Simulation summary

crystal & symmetry & method & bulk modulus [GPa] \\
\hline
Ni-Zn-Sn compound Ni₆ZnSn & P6̄m2 & DFT-r2SCAN & 184 \\